brucite magnesium hydroxide, electrons
functional: r2SCAN with spin–orbit coupling
Seebeck coefficient at 900 K (doping 1e+18 per cm³): -536 μV/K
Seebeck coefficient at 900 K (doping 1e+19 per cm³): -339 μV/K
Seebeck coefficient at 900 K (doping 1e+20 per cm³): -157 μV/K

VFe₄AlSi₂ (R-3m), electrons
functional: r2SCAN with spin–orbit coupling
remark: The undoped crystal's own electrons and holes change the coefficient by 10 μV/K or more up to 10¹⁹ per cm³ at 600 K and up to 10²⁰ at 900 K, and the second set's often at heavier doping and lower temperature too. Those values, of which some even have their sign reversed, hang on the gap, and on giving electrons and holes the same relaxation time
Seebeck coefficient at 900 K (doping 1e+18 per cm³): 303 μV/K
Seebeck coefficient at 900 K (doping 1e+19 per cm³): 247 μV/K
Seebeck coefficient at 900 K (doping 1e+20 per cm³): -326 μV/K
Seebeck coefficient at 900 K (doping 1e+21 per cm³): -332 μV/K

ScAl₂F₉ (P-3m1), holes
functional: r2SCAN with spin–orbit coupling
Seebeck coefficient at 900 K (doping 1e+18 per cm³): 891 μV/K
Seebeck coefficient at 900 K (doping 1e+19 per cm³): 692 μV/K
Seebeck coefficient at 900 K (doping 1e+20 per cm³): 494 μV/K
Seebeck coefficient at 900 K (doping 1e+21 per cm³): 295 μV/K

SnGe₂Si (I-42d), electrons
functional: HSE06 with spin–orbit coupling
Seebeck coefficient at 900 K (doping 1e+18 per cm³): -611 μV/K
Seebeck coefficient at 900 K (doping 1e+19 per cm³): -462 μV/K
Seebeck coefficient at 900 K (doping 1e+20 per cm³): -271 μV/K
Seebeck coefficient at 900 K (doping 1e+21 per cm³): -116 μV/K

PbCdOCl₂ (P2₁/c), holes
functional: r2SCAN with spin–orbit coupling
Seebeck coefficient at 900 K (doping 1e+18 per cm³): 776 μV/K
Seebeck coefficient at 900 K (doping 1e+19 per cm³): 578 μV/K
Seebeck coefficient at 900 K (doping 1e+20 per cm³): 380 μV/K
Seebeck coefficient at 900 K (doping 1e+21 per cm³): 185 μV/K

YZnF5 (C2/c), holes
functional: r2SCAN with spin–orbit coupling
Seebeck coefficient at 900 K (doping 1e+18 per cm³): 767 μV/K
Seebeck coefficient at 900 K (doping 1e+19 per cm³): 568 μV/K
Seebeck coefficient at 900 K (doping 1e+20 per cm³): 370 μV/K
Seebeck coefficient at 900 K (doping 1e+21 per cm³): 170 μV/K

SrLa₂HfO₆ (R3), holes
functional: HSE06 with spin–orbit coupling
Seebeck coefficient at 900 K (doping 1e+18 per cm³): 848 μV/K
Seebeck coefficient at 900 K (doping 1e+19 per cm³): 650 μV/K
Seebeck coefficient at 900 K (doping 1e+20 per cm³): 452 μV/K
Seebeck coefficient at 900 K (doping 1e+21 per cm³): 254 μV/K

ZnIn2GeN4 (I-42m), holes
functional: r2SCAN with spin–orbit coupling
remark: The undoped crystal's own electrons and holes change the coefficient by 10 μV/K or more up to 10¹⁹ per cm³ at 900 K, and the second set's often at heavier doping and lower temperature too. Those values hang on the gap, and on giving electrons and holes the same relaxation time. r2SCAN usually makes a gap too narrow. HSE06 gives these bands a gap of 1.54 eV
Seebeck coefficient at 900 K (doping 1e+18 per cm³): 17 μV/K
Seebeck coefficient at 900 K (doping 1e+19 per cm³): 584 μV/K
Seebeck coefficient at 900 K (doping 1e+20 per cm³): 412 μV/K
Seebeck coefficient at 900 K (doping 1e+21 per cm³): 223 μV/K

Bi4Ge3O12 (I-43d), electrons
functional: HSE06 with spin–orbit coupling
Seebeck coefficient at 900 K (doping 1e+18 per cm³): -759 μV/K
Seebeck coefficient at 900 K (doping 1e+19 per cm³): -561 μV/K
Seebeck coefficient at 900 K (doping 1e+20 per cm³): -362 μV/K
Seebeck coefficient at 900 K (doping 1e+21 per cm³): -164 μV/K

cuprous oxide (P2₁/m), electrons
functional: r2SCAN with spin–orbit coupling
remark: The undoped crystal's own electrons and holes change the coefficient by 10 μV/K or more up to 10¹⁹ per cm³ at 300 K, up to 10¹⁹ at 600 K and up to 10²⁰ at 900 K, and the second set's often at heavier doping and lower temperature too. Those values, of which some even have their sign reversed, hang on the overlap, and on giving electrons and holes the same relaxation time. r2SCAN can close a real gap. HSE06 gives these bands a gap of 0.35 eV
Seebeck coefficient at 900 K (doping 1e+18 per cm³): -12 μV/K
Seebeck coefficient at 900 K (doping 1e+19 per cm³): -15 μV/K
Seebeck coefficient at 900 K (doping 1e+20 per cm³): -41 μV/K
Seebeck coefficient at 900 K (doping 1e+21 per cm³): -80 μV/K

Sn(AsO4)F (Pnma), holes
functional: r2SCAN with spin–orbit coupling
Seebeck coefficient at 900 K (doping 1e+18 per cm³): 816 μV/K
Seebeck coefficient at 900 K (doping 1e+19 per cm³): 617 μV/K
Seebeck coefficient at 900 K (doping 1e+20 per cm³): 419 μV/K
Seebeck coefficient at 900 K (doping 1e+21 per cm³): 222 μV/K

SrTa2O6 (P-31m), electrons
functional: HSE06 with spin–orbit coupling
Seebeck coefficient at 900 K (doping 1e+18 per cm³): -852 μV/K
Seebeck coefficient at 900 K (doping 1e+19 per cm³): -653 μV/K
Seebeck coefficient at 900 K (doping 1e+20 per cm³): -456 μV/K
Seebeck coefficient at 900 K (doping 1e+21 per cm³): -262 μV/K

CaAuSb (P6₃/mmc), holes
functional: r2SCAN with spin–orbit coupling
remark: The undoped crystal's own electrons and holes change the coefficient by 10 μV/K or more up to 10²⁰ per cm³ at 300 K, up to 10²⁰ at 600 K and up to 10²⁰ at 900 K, and the second set's often at heavier doping and lower temperature too. Those values, of which some even have their sign reversed, hang on the overlap, and on giving electrons and holes the same relaxation time. r2SCAN can close a real gap
Seebeck coefficient at 900 K (doping 1e+18 per cm³): -13 μV/K
Seebeck coefficient at 900 K (doping 1e+19 per cm³): -10 μV/K
Seebeck coefficient at 900 K (doping 1e+20 per cm³): 10 μV/K
Seebeck coefficient at 900 K (doping 1e+21 per cm³): 41 μV/K

NaGaCr2O8 (C2/m), electrons
functional: HSE06 with spin–orbit coupling
Seebeck coefficient at 900 K (doping 1e+18 per cm³): -796 μV/K
Seebeck coefficient at 900 K (doping 1e+19 per cm³): -598 μV/K
Seebeck coefficient at 900 K (doping 1e+20 per cm³): -400 μV/K
Seebeck coefficient at 900 K (doping 1e+21 per cm³): -203 μV/K

scheelite strontium tungstate (I4₁/a), holes
functional: HSE06 with spin–orbit coupling
Seebeck coefficient at 900 K (doping 1e+18 per cm³): 854 μV/K
Seebeck coefficient at 900 K (doping 1e+19 per cm³): 656 μV/K
Seebeck coefficient at 900 K (doping 1e+20 per cm³): 457 μV/K
Seebeck coefficient at 900 K (doping 1e+21 per cm³): 262 μV/K

BaSnSi₂O₆ (Cmcm), holes
functional: r2SCAN with spin–orbit coupling
remark: The holes are so heavy that they may hop rather than move in bands, which the calculation assumes
Seebeck coefficient at 900 K (doping 1e+18 per cm³): 830 μV/K
Seebeck coefficient at 900 K (doping 1e+19 per cm³): 632 μV/K
Seebeck coefficient at 900 K (doping 1e+20 per cm³): 433 μV/K
Seebeck coefficient at 900 K (doping 1e+21 per cm³): 231 μV/K

BaSrZn2F8 (I-4), holes
functional: HSE06 with spin–orbit coupling
Seebeck coefficient at 900 K (doping 1e+18 per cm³): 781 μV/K
Seebeck coefficient at 900 K (doping 1e+19 per cm³): 582 μV/K
Seebeck coefficient at 900 K (doping 1e+20 per cm³): 384 μV/K
Seebeck coefficient at 900 K (doping 1e+21 per cm³): 189 μV/K

Te₂Se (P6₃mc), electrons
functional: HSE06 with spin–orbit coupling
Seebeck coefficient at 900 K (doping 1e+18 per cm³): -77 μV/K
Seebeck coefficient at 900 K (doping 1e+19 per cm³): -197 μV/K
Seebeck coefficient at 900 K (doping 1e+20 per cm³): -180 μV/K
Seebeck coefficient at 900 K (doping 1e+21 per cm³): -71 μV/K

cadmium oxide (Pm-3m), electrons
functional: HSE06 with spin–orbit coupling
Seebeck coefficient at 900 K (doping 1e+18 per cm³): -16 μV/K
Seebeck coefficient at 900 K (doping 1e+19 per cm³): -19 μV/K
Seebeck coefficient at 900 K (doping 1e+20 per cm³): -39 μV/K

BaMoO4 (P21/m), electrons
functional: r2SCAN with spin–orbit coupling
remark: The electrons are so heavy that they may hop rather than move in bands, which the calculation assumes
Seebeck coefficient at 900 K (doping 1e+18 per cm³): -886 μV/K
Seebeck coefficient at 900 K (doping 1e+19 per cm³): -687 μV/K
Seebeck coefficient at 900 K (doping 1e+20 per cm³): -489 μV/K
Seebeck coefficient at 900 K (doping 1e+21 per cm³): -290 μV/K

NaLaTiO₄ (P4/nmm), holes
functional: r2SCAN with spin–orbit coupling
remark: The holes are so heavy that they may hop rather than move in bands, which the calculation assumes
Seebeck coefficient at 900 K (doping 1e+18 per cm³): 890 μV/K
Seebeck coefficient at 900 K (doping 1e+19 per cm³): 692 μV/K
Seebeck coefficient at 900 K (doping 1e+20 per cm³): 494 μV/K
Seebeck coefficient at 900 K (doping 1e+21 per cm³): 295 μV/K

NaIO₂F₂ (Cmcm), holes
functional: r2SCAN with spin–orbit coupling
Seebeck coefficient at 900 K (doping 1e+18 per cm³): 862 μV/K
Seebeck coefficient at 900 K (doping 1e+19 per cm³): 664 μV/K
Seebeck coefficient at 900 K (doping 1e+20 per cm³): 465 μV/K
Seebeck coefficient at 900 K (doping 1e+21 per cm³): 265 μV/K

TeSe₂O₆ (P2₁/c), electrons
functional: HSE06 with spin–orbit coupling
Seebeck coefficient at 900 K (doping 1e+18 per cm³): -637 μV/K
Seebeck coefficient at 900 K (doping 1e+19 per cm³): -440 μV/K
Seebeck coefficient at 900 K (doping 1e+20 per cm³): -258 μV/K
Seebeck coefficient at 900 K (doping 1e+21 per cm³): -120 μV/K

barium aluminum tantalate (Fm-3m), electrons
functional: r2SCAN with spin–orbit coupling
Seebeck coefficient at 900 K (doping 1e+18 per cm³): -772 μV/K
Seebeck coefficient at 900 K (doping 1e+19 per cm³): -574 μV/K
Seebeck coefficient at 900 K (doping 1e+20 per cm³): -378 μV/K
Seebeck coefficient at 900 K (doping 1e+21 per cm³): -193 μV/K